First-principles data

Formula, Space group, Theory, Result
Ti2PtCu3, Fddd, DFT-r2SCAN, "number of 3d electrons per titanium atom in filled states 3.0; titanium 3d band centre (filled states only, Fermi level at zero) -2.19 eV; number of 5d electrons per platinum atom in filled states 8.9; platinum 5d band centre (filled states only, Fermi level at zero) -4.31 eV; number of 3d electrons per copper atom in filled states 9.7; copper 3d band centre (filled states only, Fermi level at zero) -3.44 eV"
hexagonal Sn3Pt2PdY3, "P-62m, no. 189", DFT-r2SCAN, "number of 4d electrons per yttrium atom in filled states 2.1; yttrium 4d band centre (filled states only, Fermi level at zero) -2.73 eV; number of 4d electrons per palladium atom in filled states 9.2; palladium 4d band centre (filled states only, Fermi level at zero) -3.89 eV; number of 5d electrons per platinum atom in filled states 9.0; platinum 5d band centre (filled states only, Fermi level at zero) -3.56 eV"